[r2SCAN meta-GGA] largely disordered Zr3Cd on amorphous ZrO2 with 7 O/nm² between them (remark: a learned potential made the glass; this method failed its lab check): effective work function = 3.590 eV
[r2SCAN+DMFT at 600 K with a fixed double counting] MoCo (space group Cmme), double counting: fixed, bands: r2scan, kelvin: 600: magnetic ions' share of the states at the poorer edge of the gap by DMFT, taken as 0 if there is no gap or a wide band sets it = 0.00 %
[r2SCAN+U+rVV10] VBrCl (space group P3m1): layer strain when freed = 0.0 %, layer spacing in the crystal = 6.00 Å, shortest contact between layers = 3.75 Å
[r2SCAN meta-GGA] NbPd4In (space group C2/m): reflectance (450 nm) = 58 %, reflectance (550 nm) = 56 %, reflectance (633 nm) = 56 %, reflectance (650 nm) = 57 %
[r2SCAN meta-GGA] Ba2SnOF6 (space group Cc): electron Frohlich coupling = 4.75, electron polaron binding = 200 meV, electron polaron mass = 2.4 m_e, hole Frohlich coupling = 13.7, mean longitudinal polar phonon = 39 meV
[r2SCAN meta-GGA] Ti4Se5S (space group C2/m): electrons per atom (filled shells, Ti 3d) = 2.9, band centre from the Fermi level (filled shells, Ti 3d) = -2.84 eV, electrons per atom (filled shells, Se 4p) = 4.5, band centre from the Fermi level (filled shells, Se 4p) = -3.35 eV, electrons per atom (filled shells, S 3p) = 4.5, band centre from the Fermi level (filled shells, S 3p) = -6.39 eV
[r2SCAN+rVV10] Al2CS (space group I-42d), (110) surface: surface energy = 1.79 J/m2
[GGA-PBEsol] Nb2GaC (niobium gallium carbide) (space group R3m): volume = 14.2 Å³/atom
[r2SCAN+U] Ca2VO4 (space group I-42d): highest phonon frequency = 787 cm-1, highest longitudinal phonon frequency at gamma = 787 cm-1, mean phonon frequency = 343 cm-1, Debye temperature of the mean phonon frequency = 658 K, widest phonon gap = 115 cm-1, zero point energy = 63.8 meV/atom
[r2SCAN+rVV10] chalcopyrite ZnSnAs2 (space group I-42d): elongation of the equilibrium shape = 1.08, flatness of the equilibrium shape = 1, share of the equilibrium shape on its main form of face = 32 %, mean surface energy of the equilibrium shape = 0.837 J/m², formation energy of a 5 nm particle = -0.087 eV per atom, sphericity of the equilibrium shape = 0.97
[r2SCAN+rVV10, without spin-orbit coupling, over all directions] CdSbSe2Cl (space group C2/m): mean electron effective mass = 0.30 m_e
[r2SCAN+rVV10] I4/mmm Ca2ZnN2(001) deposited on R-3m Bi2Se3(0001): work of separation = 0.69 J/m², shortest distance across = 3.03 Å
[r2SCAN+rVV10 shifted to the HSE06 gap] Ce2PbAt2 (space group P-3m1): refractive index at 589 nm (across c) = 2.17, refractive index at 589 nm (along c) = 2.79
[HSE06 hybrid DFT] TaAgGa2 (space group P4/mmm): bulk modulus = 143 GPa
[r2SCAN+U] Ba3Fe2ScO9 (space group P-3m1): states at the Fermi level per eV per atom of its element (Ba 5d) = 0.011, states at the Fermi level per eV per atom of its element (Fe 3d) = 0.14, states at the Fermi level per eV per atom of its element (Sc 3d) = 0.051, states at the Fermi level per eV per atom of its element (O 2p) = 0.37
[HSE06 hybrid DFT] ZnAlAsS (space group R3m), interstitial H: transition level above valence band (+1/-1) = 1.13 eV, transition level below conduction band (+1/-1) = 1.14 eV
[r2SCAN meta-GGA] MgS (space group F-43m): share of the positive part of the expansion at 300 K that modes with a negative Grüneisen parameter cancel, by r2SCAN = 31 %, mean linear thermal expansion at 300 K in the full quasi-harmonic approximation by r2SCAN = 5.7 10⁻⁶/K; vs observed: MgS (cubic, Fm-3m): linear thermal expansion coefficient = 14.6 10⁻⁶/K
[r2SCAN+U] Rb3Zn2MnF9 (space group P-3m1): quadrupole coupling size (Mn) = 1.32 MHz, highest NQR line (Mn) = 0.397 MHz
[r2SCAN meta-GGA] Sr2RhPd4Sn3 (space group P-4m2): absorption of a small sphere in water (400 to 700 nm) = 29 μm²/μm³, absorption of a small sphere in water (700 to 1350 nm) = 6.0 μm²/μm³
[r2SCAN shifted to the HSE06 gap] Li2MnNpS4 (space group P2/m): theoretical onset above band gap = 0.25 eV, onset of direct absorption at 10 per μm = 2.32 eV, direct absorption at 589 nm = 6.2 per μm, efficiency of an ideal solar cell 0.5 μm thick by direct absorption = 19.9 %
[r2SCAN meta-GGA] CsKHfO3 (space group Cmcm): volume = 19.9 Å³/atom
[PET-OMAD-S (machine-learned potential)] SiSn (space group Cm), P = 3 GPa (remark: without LO-TO splitting): highest zone-center phonon frequency = 470 cm-1
[r2SCAN meta-GGA] Li7RhO6 (space group R3): site moments (Rh) = 0.89 μB
[r2SCAN meta-GGA] Nb8PdGe2Sb4 (space group I-42m): shear modulus = 76.5 GPa, Young's modulus = 198 GPa, Poisson ratio = 0.29, density = 8.82 g/cm³, hydrostatic bulk modulus = 160 GPa, universal anisotropy index = 0.10
[HLE17] Fe2TeSeS2 (space group Pm), +3% isotropic strain within the (100) plane: theoretical smallest direct gap = 0.337 eV
[r2SCAN meta-GGA] Ga13Sn3 (space group Amm2): states at the Fermi level per eV per atom of its element (Ga 4s) = 0.091, states at the Fermi level per eV per atom of its element (Ga 4p) = 0.28, states at the Fermi level per eV per atom of its element (Sn 5s) = 0.077, states at the Fermi level per eV per atom of its element (Sn 5p) = 0.35
[r2SCAN meta-GGA] K2ZnCl2F2 (space group I4/mmm): mean Bader charge (K) = 0.86 e, mean Bader charge (Zn) = 1.39 e, mean Bader charge (Cl) = -0.74 e, mean Bader charge (F) = -0.82 e
[r2SCAN meta-GGA] Ti3Nb3Si2 (space group R32) (remark: metallic, and in good metals electrons carry most of the heat): bulk over shear modulus = 2.47, longitudinal sound speed = 6.32 km/s, transverse sound speed = 3.24 km/s, mean sound speed = 3.63 km/s, Debye temperature = 428 K, minimum lattice thermal conductivity = 1.1 W/(m K)
[r2SCAN meta-GGA] HfZr2Ga (space group P4/mmm): electrons per atom (filled shells, Ga 4p) = 2.5, band centre from the Fermi level (filled shells, Ga 4p) = -2.48 eV
[r2SCAN+SOC] C17H16Cl2N2 (space group P-1): valence spin splitting = 0.00 meV, valence spin splitting coefficient α = 0.00 eV Å, conduction spin splitting = 0.00 meV, conduction spin splitting coefficient α = 0.00 eV Å
[r2SCAN+rVV10] K2ZnSnTe4 (space group I-42m): mean Bader charge (K) = 0.79 e, mean Bader charge (Zn) = 0.60 e, mean Bader charge (Sn) = 0.81 e, mean Bader charge (Te) = -0.75 e
[r2SCAN meta-GGA] SbBO4 (space group I41/amd): formation energy = -1.79 eV/atom